Simulation summary

r2SCAN predicts that Sr3GdRhO6 (R-3c) has a ratio of bulk modulus to shear modulus of 1.84, a longitudinal sound velocity of 5.57 km/s, a speed of sound (transverse waves) of 3.13 km/s, a mean acoustic wave velocity of 3.48 km/s, a ΘD of 426 K and a minimal lattice thermal conductivity (k_min) of 1.1 W/m·K.
r2SCAN+SOC gives Cs6HCl3F2 (C2/m) a magnitude of the valence-band spin splitting of 0.00 meV, a valence-band spin-splitting coefficient α of 0.00 eV Å, a conduction-electron spin splitting of 0.00 meV and a spin-splitting strength α in the conduction band of 0.00 eV Å.
DD-RSH-CAM gives a substitutional N impurity at the S site in orthorhombic Mg₂CdSeS₂ (Cmc2₁, #36) an E(+3/+2) - E_VBM of 0.02 eV, an E_CBM - E(+3/+2) of 4.26 eV, an E(0/-1) - E_VBM of 1.55 eV and an E_CBM - E(0/-1) of 2.73 eV.
r2SCAN gives Ti2Ru3Sb2 (R3m) a static dielectric constant ε0 of 48.